Rb$_2$MnBr$_2$Cl$_2$ in Immm
functional: r2SCAN+U+rVV10
hole effective mass along the b axis: 0.80 m_0
hole eff. mass (a direction): 1.6 m_0
c-axis hole effective mass: 21 m_0

SrGaB$_2$O$_6$ in R$\bar{3}$
functional: SevenNet-0 (machine-learned potential)
mean atomic volume: 11.7 Å³ per atom

C18H14N2S4 in P21/c, +0.5% biaxial strain in the (100) plane
functional: vdW-DF-C09
remark: doubtful
direction-averaged hole mass m$_h$ (harmonic mean): 5.198 m_0

amorphous aluminum hafnium oxynitride (Hf/(Al+Hf) = 0.45, N/(N+O) = 0.46)
functional: r2SCAN+rVV10
remark: a learned potential made the glass
300 K min. thermal conductivity (Cahill-Pohl): 1.1 W/(m·K)
high-temperature k$_{min}$ from the Cahill model: 1.3 W/(m·K)
longitudinal sound speed c$_L$: 5.88 km/s
shear wave speed: 3.10 km/s

K$_2$EuCdBiSb in I2$_1$2$_1$2$_1$
functional: hybrid DFT (HSE06)
remark: doubtful
computed bandgap: 0.73 eV

Sc$_5$S$_6$ in C2/m, wavelength: 633, thickness: 10
functional: PBEsol, for the best-conducting or the mean polarisation
lowest plasmon energy (best-conducting or mean polarization): 1.82 eV

C$_9$H$_{11}$N$_3$O$_2$S in P$\bar{1}$
functional: r2SCAN+rVV10
hull distance: 239 meV/atom
cohesive energy (E$_{coh}$): 4.72 eV per atom
mass density: 1.53 g/cm3

4H-SiC in P63mc, Ti on Si's site next to interstitial O
functional: DFT (r2SCAN)
metastable (0/-) thermodynamic transition level above the valence band edge: 2.70 eV
metastable (-/2-) thermodynamic transition level above the valence band edge: 1.46 eV

HfNbMo in Amm2
functional: DFT (r2SCAN)
width of the hyperbolic frequency range: 0.00 eV
mean imaginary dielectric constant ε₂ due to interband transitions at wavelengths of 800 to 2500 nm: 53

NdYNBr3 in C2/m
functional: r2SCAN+rVV10
remark: 4f levels left out
hull distance: 14 meV/atom
mass density: 5.04 g/cm3

Ga$_2$Al$_2$As$_3$Sb in Cmm2, uniaxial ε_[010] = +3%, ε$_⊥$ = 0
functional: DFT-PBEsol
computed direct band gap: 0.190 eV

Ba2(H2PO3)2(C2O4) in C2/c
functional: r2SCAN+rVV10
EFG tensor eigenvalue V$_{zz}$ for P: 5.13 ×10²¹ V/m²
(V$_{xx}$ − V$_{yy}$)/V$_{zz}$ at the P site: 0.05

Ta$_2$Nb$_5$Au in I4/mmm
functional: DFT (r2SCAN)
avg. Bader charge (Ta): -0.03 e
avg. Bader charge (Nb): 0.33 e
avg. Bader charge (Au): -1.58 e

K$_3$FeO$_3$ in C2/m
functional: r2SCAN+U and HSE06
high-frequency dielectric constant ε$_∞$: 2.86
ionic dielectric constant: 5.53
refractive index n: 1.69
optical birefringence: 0.145
sub-bandgap reflectance: 0.066
high-frequency polarizability α$_∞$: 11.4 Å³ per formula unit

CdI2-type HfSe$_2$
functional: rev-vdW-DF2
remark: without LO-TO splitting
highest Γ-point phonon frequency: 224 cm^-1

C$_9$H$_{13}$NO$_{10}$ in P$\bar{1}$
functional: r2SCAN+rVV10
electron band mass: 19.00 m_0